Rb2SeF6 (P-3m1, no. 164) by r2SCAN => main component Vzz of the EFG tensor at Rb 0.114 ×10²¹ V/m², asymmetry parameter η of the Rb EFG tensor 0.00, magnitude of the Rb quadrupole coupling constant 0.368 MHz, highest zero-field quadrupole resonance frequency of the Rb nuclei 0.184 MHz, main component Vzz of the EFG tensor at Se 0.183 ×10²¹ V/m², asymmetry parameter η of the Se EFG tensor 0.00
Zn5Ga4 (I4/mmm, no. 139) by r2SCAN => main component Vzz of the EFG tensor at Ga -5.28 ×10²¹ V/m², asymmetry parameter η of the Ga EFG tensor 0.13, magnitude of the Ga quadrupole coupling constant 21.8 MHz, highest zero-field quadrupole resonance frequency of the Ga nuclei 10.9 MHz
La2Ni4AuAs3 (P-4m2, no. 115) by r2SCAN => main component Vzz of the EFG tensor at La 0.30 ×10²¹ V/m², magnitude of the La quadrupole coupling constant 1.48 MHz, highest zero-field quadrupole resonance frequency of the La nuclei 0.315 MHz
CaLaPd10 (Pmmm, no. 47) by r2SCAN => main component Vzz of the EFG tensor at Ca 2.71 ×10²¹ V/m², asymmetry parameter η of the Ca EFG tensor 0.03, magnitude of the Ca quadrupole coupling constant 2.67 MHz, highest zero-field quadrupole resonance frequency of the Ca nuclei 0.573 MHz, main component Vzz of the EFG tensor at La 9.48 ×10²¹ V/m², asymmetry parameter η of the La EFG tensor 0.00
BaLa2Ru (Pmmn) by r2SCAN => main component Vzz of the EFG tensor at Ba 2.94 ×10²¹ V/m², asymmetry parameter η of the Ba EFG tensor 0.74, magnitude of the Ba quadrupole coupling constant 16.8 MHz, highest zero-field quadrupole resonance frequency of the Ba nuclei 9.11 MHz, main component Vzz of the EFG tensor at Ru 7.51 ×10²¹ V/m², asymmetry parameter η of the Ru EFG tensor 0.48
ScZr2Al (Cmcm, no. 63) by r2SCAN => main component Vzz of the EFG tensor at Sc -0.24 ×10²¹ V/m², asymmetry parameter η of the Sc EFG tensor 0.40, magnitude of the Sc quadrupole coupling constant 1.28 MHz, highest zero-field quadrupole resonance frequency of the Sc nuclei 0.270 MHz, main component Vzz of the EFG tensor at Zr 2.16 ×10²¹ V/m², asymmetry parameter η of the Zr EFG tensor 0.56
LaY2Ni2B2N3 (I4/mmm, no. 139) by r2SCAN => main component Vzz of the EFG tensor at La 10.2 ×10²¹ V/m², asymmetry parameter η of the La EFG tensor 0.00, magnitude of the La quadrupole coupling constant 50.7 MHz, highest zero-field quadrupole resonance frequency of the La nuclei 10.9 MHz, main component Vzz of the EFG tensor at Y 0.20 ×10²¹ V/m², asymmetry parameter η of the Y EFG tensor 0.00
Ba2Pd6SnGe (C2/m, no. 12) by r2SCAN => main component Vzz of the EFG tensor at Ge -10.7 ×10²¹ V/m², asymmetry parameter η of the Ge EFG tensor 0.21, magnitude of the Ge quadrupole coupling constant 50.8 MHz, highest zero-field quadrupole resonance frequency of the Ge nuclei 8.44 MHz
beta-Li3N by r2SCAN => main component Vzz of the EFG tensor at N 1.04 ×10²¹ V/m², asymmetry parameter η of the N EFG tensor 0.00, magnitude of the N quadrupole coupling constant 0.514 MHz, highest zero-field quadrupole resonance frequency of the N nuclei 0.386 MHz
CrTa2O6 (C2/m, no. 12) by r²SCAN+U => main component Vzz of the EFG tensor at Cr 4.63 ×10²¹ V/m², asymmetry parameter η of the Cr EFG tensor 0.56, magnitude of the Cr quadrupole coupling constant 16.8 MHz, highest zero-field quadrupole resonance frequency of the Cr nuclei 8.83 MHz, main component Vzz of the EFG tensor at Ta -16.9 ×10²¹ V/m², asymmetry parameter η of the Ta EFG tensor 0.89
PbCeAg2Br8 (P-1, no. 2) by r²SCAN+rVV10 => main component Vzz of the EFG tensor at Ag -8.37 ×10²¹ V/m², asymmetry parameter η of the Ag EFG tensor 0.29, main component Vzz of the EFG tensor at Pb -17.4 ×10²¹ V/m², asymmetry parameter η of the Pb EFG tensor 0.70
Ag5Al2 (C2/c, no. 15) by r2SCAN => main component Vzz of the EFG tensor at Al -0.36 ×10²¹ V/m², asymmetry parameter η of the Al EFG tensor 0.37, magnitude of the Al quadrupole coupling constant 1.29 MHz, highest zero-field quadrupole resonance frequency of the Al nuclei 0.378 MHz
Tl4Br3Cl (P2/c, no. 13) by r²SCAN+rVV10 => main component Vzz of the EFG tensor at Cl 0.23 ×10²¹ V/m², asymmetry parameter η of the Cl EFG tensor 0.16, magnitude of the Cl quadrupole coupling constant 0.455 MHz, highest zero-field quadrupole resonance frequency of the Cl nuclei 0.229 MHz
K2CaCdAs2 (P-4m2, no. 115) by r²SCAN+rVV10 => main component Vzz of the EFG tensor at K -0.39 ×10²¹ V/m², asymmetry parameter η of the K EFG tensor 0.60, magnitude of the K quadrupole coupling constant 0.570 MHz, highest zero-field quadrupole resonance frequency of the K nuclei 0.302 MHz, main component Vzz of the EFG tensor at Ca 0.52 ×10²¹ V/m², asymmetry parameter η of the Ca EFG tensor 0.00
BaPd3S4 (Pm-3n) by r2SCAN => main component Vzz of the EFG tensor at Ba 0.00 ×10²¹ V/m², main component Vzz of the EFG tensor at S -19.3 ×10²¹ V/m², asymmetry parameter η of the S EFG tensor 0.00, magnitude of the S quadrupole coupling constant 32.4 MHz, highest zero-field quadrupole resonance frequency of the S nuclei 16.2 MHz
Sr3Zn3In2 (Cmcm, no. 63) by r2SCAN => main component Vzz of the EFG tensor at In -8.19 ×10²¹ V/m², asymmetry parameter η of the In EFG tensor 1, magnitude of the In quadrupole coupling constant 153 MHz, highest zero-field quadrupole resonance frequency of the In nuclei 23.3 MHz
Sr2Hf3S8 (C2/m, no. 12) by r²SCAN+rVV10 => main component Vzz of the EFG tensor at Sr -5.15 ×10²¹ V/m², asymmetry parameter η of the Sr EFG tensor 0.10, magnitude of the Sr quadrupole coupling constant 38.0 MHz, highest zero-field quadrupole resonance frequency of the Sr nuclei 6.33 MHz
Ba5Gd8Co4O21 (I4/m, no. 87) by r²SCAN+U => main component Vzz of the EFG tensor at Co 8.57 ×10²¹ V/m², asymmetry parameter η of the Co EFG tensor 0.70, magnitude of the Co quadrupole coupling constant 87.1 MHz, highest zero-field quadrupole resonance frequency of the Co nuclei 17.7 MHz
SrCeVO4 (I4mm, no. 107) by r²SCAN+U => main component Vzz of the EFG tensor at Sr -4.93 ×10²¹ V/m², asymmetry parameter η of the Sr EFG tensor 0.08, magnitude of the Sr quadrupole coupling constant 36.4 MHz, highest zero-field quadrupole resonance frequency of the Sr nuclei 6.06 MHz, main component Vzz of the EFG tensor at V -4.08 ×10²¹ V/m², asymmetry parameter η of the V EFG tensor 0.05
Y2ScMgC (P4/mmm, no. 123) by r2SCAN => main component Vzz of the EFG tensor at Mg 1.05 ×10²¹ V/m², asymmetry parameter η of the Mg EFG tensor 0.00, magnitude of the Mg quadrupole coupling constant 5.07 MHz, highest zero-field quadrupole resonance frequency of the Mg nuclei 1.52 MHz, main component Vzz of the EFG tensor at C -0.77 ×10²¹ V/m², asymmetry parameter η of the C EFG tensor 0.00
Ca3MgAu4 (P4/mmm, no. 123) by r2SCAN => main component Vzz of the EFG tensor at Mg 0.53 ×10²¹ V/m², asymmetry parameter η of the Mg EFG tensor 0.00, magnitude of the Mg quadrupole coupling constant 2.54 MHz, highest zero-field quadrupole resonance frequency of the Mg nuclei 0.763 MHz
BiGaSe3 (Ama2, no. 40) by r²SCAN+rVV10 => main component Vzz of the EFG tensor at Bi 3.01 ×10²¹ V/m², asymmetry parameter η of the Bi EFG tensor 0.64, magnitude of the Bi quadrupole coupling constant 30.7 MHz, highest zero-field quadrupole resonance frequency of the Bi nuclei 4.95 MHz, main component Vzz of the EFG tensor at Ga -5.74 ×10²¹ V/m², asymmetry parameter η of the Ga EFG tensor 0.28
BaYCuS3 (Cmcm, no. 63) by r2SCAN => main component Vzz of the EFG tensor at Ba -2.63 ×10²¹ V/m², asymmetry parameter η of the Ba EFG tensor 0.30, magnitude of the Ba quadrupole coupling constant 15.0 MHz, highest zero-field quadrupole resonance frequency of the Ba nuclei 7.61 MHz, main component Vzz of the EFG tensor at Y 1.51 ×10²¹ V/m², asymmetry parameter η of the Y EFG tensor 0.17
sulvanite-type Cu3NbS4 by r2SCAN => main component Vzz of the EFG tensor at Cu -1.33 ×10²¹ V/m², asymmetry parameter η of the Cu EFG tensor 0.00, magnitude of the Cu quadrupole coupling constant 7.07 MHz, highest zero-field quadrupole resonance frequency of the Cu nuclei 3.54 MHz, main component Vzz of the EFG tensor at Nb 0.00 ×10²¹ V/m², main component Vzz of the EFG tensor at S -4.20 ×10²¹ V/m²
ScNbGa (P4/nmm, no. 129) by r2SCAN => main component Vzz of the EFG tensor at Sc -1.88 ×10²¹ V/m², asymmetry parameter η of the Sc EFG tensor 0.00, magnitude of the Sc quadrupole coupling constant 10.0 MHz, highest zero-field quadrupole resonance frequency of the Sc nuclei 2.14 MHz, main component Vzz of the EFG tensor at Nb -3.12 ×10²¹ V/m², asymmetry parameter η of the Nb EFG tensor 0.00
CaLaAgSe2S (Cmcm, no. 63) by r²SCAN+rVV10 => main component Vzz of the EFG tensor at S -5.13 ×10²¹ V/m², asymmetry parameter η of the S EFG tensor 0.94, magnitude of the S quadrupole coupling constant 8.60 MHz, highest zero-field quadrupole resonance frequency of the S nuclei 4.89 MHz
Ti3Ni3Rh (P63/m) by r2SCAN => main component Vzz of the EFG tensor at Ti 1.79 ×10²¹ V/m², asymmetry parameter η of the Ti EFG tensor 0.03, magnitude of the Ti quadrupole coupling constant 10.7 MHz, highest zero-field quadrupole resonance frequency of the Ti nuclei 2.29 MHz, main component Vzz of the EFG tensor at Ni 5.52 ×10²¹ V/m², asymmetry parameter η of the Ni EFG tensor 0.65
C9H11NO5S (P21, no. 4) by r²SCAN+rVV10 => main component Vzz of the EFG tensor at N 2.84 ×10²¹ V/m², asymmetry parameter η of the N EFG tensor 0.24, magnitude of the N quadrupole coupling constant 1.40 MHz, highest zero-field quadrupole resonance frequency of the N nuclei 1.14 MHz, main component Vzz of the EFG tensor at S 2.18 ×10²¹ V/m², asymmetry parameter η of the S EFG tensor 0.62
NiAgBi2 (P-3m1) by r2SCAN => main component Vzz of the EFG tensor at Bi 12.2 ×10²¹ V/m², asymmetry parameter η of the Bi EFG tensor 0.00, magnitude of the Bi quadrupole coupling constant 124 MHz, highest zero-field quadrupole resonance frequency of the Bi nuclei 20.7 MHz
PdIn2 (I4/mcm, no. 140) by r2SCAN => main component Vzz of the EFG tensor at Pd -5.45 ×10²¹ V/m², asymmetry parameter η of the Pd EFG tensor 0.00, magnitude of the Pd quadrupole coupling constant 87.0 MHz, highest zero-field quadrupole resonance frequency of the Pd nuclei 26.1 MHz, main component Vzz of the EFG tensor at In -11.6 ×10²¹ V/m², asymmetry parameter η of the In EFG tensor 0.49
Y11Pd4Zn9 (Cmmm, no. 65) by r2SCAN => main component Vzz of the EFG tensor at Pd 10.4 ×10²¹ V/m², asymmetry parameter η of the Pd EFG tensor 0.10, magnitude of the Pd quadrupole coupling constant 167 MHz, highest zero-field quadrupole resonance frequency of the Pd nuclei 49.9 MHz
Hf2TiC3 (P-3m1, no. 164) by r2SCAN => main component Vzz of the EFG tensor at Hf 1.21 ×10²¹ V/m², asymmetry parameter η of the Hf EFG tensor 0.00, magnitude of the Hf quadrupole coupling constant 98.9 MHz, highest zero-field quadrupole resonance frequency of the Hf nuclei 21.2 MHz, main component Vzz of the EFG tensor at Ti -0.43 ×10²¹ V/m², asymmetry parameter η of the Ti EFG tensor 0.00